Computed values

WNi₂Au (space group P4/mmm, no. 123) / PBEsol / bulk resistivity at room temperature: 8.6 μΩ cm
Sc₄S₃ (space group Cmmm, no. 65) / r2SCAN / bulk resistivity at room temperature: 48.0 μΩ cm
CaZn₂In (space group Fm3̄m, no. 225) / r2SCAN / bulk resistivity at room temperature: 9.7 μΩ cm
YPd₅Al₂ (space group I4/mmm, no. 139) / r2SCAN / bulk resistivity at room temperature: 9.3 μΩ cm
IrNiSi (space group P4₂/mmc, no. 131) / r2SCAN / bulk resistivity at room temperature: 6.2 μΩ cm
Ta₃Mo (space group Cmcm, no. 63), on the lattice of V3Mo / r2SCAN / bulk resistivity at room temperature: 6.9 μΩ cm
C15 YRh₂ / r2SCAN / bulk resistivity at room temperature: 25.0 μΩ cm
Zr₅SiSb₃ (space group P6₃/mcm, no. 193) / PBEsol + SOC / bulk resistivity at room temperature: 57.0 μΩ cm
Ag₃Sn (space group Imm2, no. 44) / r2SCAN / bulk resistivity at room temperature: 9.3 μΩ cm; vs measured: Ag3Sn (Cu3Ti type (oP8), Pmmn): resistivity = 12.5 μΩ cm
Sc₆C₂O₃ (space group C2/m, no. 12) / r2SCAN / bulk resistivity at room temperature: 23.3 μΩ cm
Sr₂NiCuAs₂ (space group P6̄m2, no. 187), on the lattice of Sr2NiCuP2 / PBEsol / bulk resistivity at room temperature: 17.4 μΩ cm
AuAg2Sn (space group I-4m2) / r2SCAN / bulk resistivity at room temperature: 11.7 μΩ cm